First-principles data

At the r2SCAN + SOC level, KSrLaBr6 (space group P-31c) shows a valence spin splitting of 0.00 meV, a valence spin splitting coefficient α of 0.00 eV Å, a conduction spin splitting of 0.00 meV and a conduction spin splitting coefficient α of 0.00 eV Å.
At the r2SCAN + SOC level, CoPSe (space group P21/c) shows a valence spin splitting of 0.00 meV, a valence spin splitting coefficient α of 0.00 eV Å, a conduction spin splitting of 0.00 meV and a conduction spin splitting coefficient α of 0.00 eV Å.